r²SCAN gives silver metaniobate (R-3) a net magnetisation per formula unit of 0.00 μ_B. r²SCAN gives BeGeN2 (P-4m2) a net magnetisation per formula unit of 0.00 μ_B.